Simulation summary

Within OFR2, Hf$_{2}$Al (space group I4/mcm, no. 140) is found to have a volume of the unit cell of 237.9 Å³, a number of atoms in the cell of 12 and a volume per atom of 19.82 Å³.